Calculated properties

[r²SCAN] Ac2 H5 in I41/amd: plasma frequency = 2.41 eV, v_F,rms = 4.94 ×10⁵ m/s, ρλ = 44.4 ×10⁻¹⁶ Ω m², minimum plasma frequency = 1.97 eV, maximum plasma energy ħω_p = 3.10 eV, figure of merit ρλ along the optimal transport axis = 31.4 ×10⁻¹⁶ Ω m²
[r²SCAN] MnNbVSe4 in Cm: maximum sphere-projected spin moment = 4.21 μB
[r2SCAN+U shifted to the HSE06 gap] Ce1 I6 In2 Na1 in R3: direct absorption onset at α = 1 μm⁻¹ = 3.53 eV, computed energy difference ΔE (absorption onset minus band gap) = 0.27 eV, direct absorption onset at α = 10 μm⁻¹ = 4.69 eV, α at 589 nm (direct transitions only) = 0.00 per μm, limiting efficiency of a 0.5-micrometre-thick solar cell based on the direct absorption spectrum = 0.8 %
[HSE06] Ba1 K1 S4 U1 in I4mm: computed band gap = 2.12 eV